Simulation summary

| Crystal | Space group | System | Method | Remark | Result |
|---|---|---|---|---|---|
| C10H22O4SeSn2 | P-1, No. 2 | - | r2SCAN+rVV10 shifted to the HSE06 gap | - | refractive index at long wavelengths 1.69; electronic permittivity 2.85; refractive index at 589 nm 1.71; birefringence at long wavelengths 0.040; birefringence at 589 nm 0.042; Abbe number 43 |
| a-Al2O3 with a largely disordered CaZr metal gate | - | - | r2SCAN | a learned potential made the glass | work function of the parted electrode 2.837 eV; unrelaxed work of separation 3.818 J/m² |
| NbGe2(10-10)/Sc2Te3(001) interface | - | - | r2SCAN+rVV10 | this method failed a lab check: work of separation | work of separation 1.08 J/m² |
| B2 Ga3 P5 | Imm2, No. 44 | - | HSE06 | - | theoretical band gap 1.5 eV |
| Lu2 Mg1 Se4 | Fd-3m, No. 227 | - | r2SCAN+rVV10 | - | vibrational free energy (50 K) 26 meV/atom; vibrational free energy (100 K) 21 meV/atom; vibrational free energy (200 K) -2 meV/atom; vibrational free energy (298 K) -36 meV/atom; vibrational free energy (600 K) -184 meV/atom; vibrational free energy (1000 K) -439 meV/atom |
| Hf3AlN | Cmcm | - | r2SCAN | - | mean phonon frequency (Hf) 131 cm-1; mean phonon frequency (Al) 294 cm-1; mean phonon frequency (N) 489 cm-1 |
| Mg1 O2 Zn1(010) surface | Pmc2_1, No. 26 | ZnO termination above MgO | r2SCAN | - | theoretical gap at face 2.51 eV |
| Ir1 Mg4 Ru1 Sn2 | P-6m2, No. 187 | - | r2SCAN | - | resistivity times mean free path along worst axis 17.8 ×10⁻¹⁶ Ω m² |